With r2SCAN+rVV10 with HSE06 band edges, we obtain for Fd-3m YPt2(111) on R3m InSe(0001) (remark: this method failed a lab check: a barrier's change between two metals on one substrate) an n-type Schottky barrier height of 0.59 eV and a p-type Schottky barrier height of 0.53 eV.
Calculations on ZrIr2/c-BN(110) with r2SCAN with HSE06 band edges (remark: this method failed its lab check) yield an n-type Schottky barrier height of 2.75 eV and a p-type Schottky barrier height of 3.04 eV.
With r2SCAN with HSE06 band edges, we obtain for Co on InGaP2(001) (remark: this method failed a lab check: a barrier's change between two contacts on one III–V crystal; this method failed a lab check: a barrier's change between two nitrides or other such compounds on Si or Ge) an n-type Schottky barrier height of 0.79 eV and a p-type Schottky barrier height of 0.94 eV.
Calculations on YB2/GaN(000-1) with r2SCAN with HSE06 band edges (remark: this method failed its lab check) yield an n-type Schottky barrier height of -0.49 eV and a p-type Schottky barrier height of 3.64 eV.